DFT results

At the r²SCAN level, Ta2Be17 (R-3m) shows a closest Be–Be contact distance of 2.10 angstrom and a shortest Ta–Be bond length of 2.58 angstrom.
According to r²SCAN, epsilon-Bi2O3 (Pccn) has an E_f of -1.28 eV/atom. In experiments on Bi2O3 (α (bismite), P21/c), the formation enthalpy is -1.1896 eV/atom (298 K).
At the r2SCAN with spin–orbit coupling level, holes in Be2SnSiP4 (I-4) shows a S at carrier concentration 1e+18 cm⁻³ and T = 900 K of 649 uV/K, a S at carrier concentration 1e+19 cm⁻³ and T = 900 K of 455 uV/K, a S at carrier concentration 1e+20 cm⁻³ and T = 900 K of 267 uV/K and a S at carrier concentration 1e+21 cm⁻³ and T = 900 K of 120 uV/K.
According to MS-B86bl, a neutral O vacancy (V_O) (next to 2 Pt and 1 Sn) in a sheet of SnPtO4 (simulation box of 36 atoms) has a valence band maximum below the vacuum level of 6.99 eV.
At the r²SCAN level, Ag2Au8Al (C2/m) shows a mean Bader charge on silver atoms of 0.25 e, a mean Bader charge on gold atoms of -0.28 e and a mean Bader charge on aluminum atoms of 1.77 e.
According to r²SCAN, Ta2NiIr (P4/mmm) has an imaginary dielectric function ε_2 (interband only) at 0.5 eV of 57, an imaginary dielectric function ε_2 (interband only) at 0.75 eV of 38, an imaginary dielectric function ε_2 (interband only) at 1 eV of 30, an imaginary dielectric function ε_2 (interband only) at 1.25 eV of 29, an imaginary dielectric function ε_2 (interband only) at 1.5 eV of 28 and an imaginary dielectric function ε_2 (interband only) at 2 eV of 31.
At the PBEsol level, Al2TeSe4 (I4/m) (-3% [110] uniaxial strain) shows an E_strain of 2.989 meV per atom and a uniaxial stress (+ tensile, − compressive) of -1.330 GPa.
At the LDA+U level, NdCuSn3 (I4mm) (remark: not the ground state; doubtful: the cell isn't fully relaxed) shows a V/N of 23.9 Å³/atom.